First-principles data

Task: estimate the r²SCAN result for Nb4GaSi (P4/mcc).
Answer: nearest neighbours (Ga–Ga) 2.57 Å, nearest neighbours (Si–Si) 2.57 Å and nearest neighbours (Nb–Si) 2.63 Å

Task: estimate the r²SCAN result for RuPdAl2 (Fm-3m).
Answer: nearest neighbours (Pd–Al) 2.60 Å and nearest neighbours (Ru–Al) 2.60 Å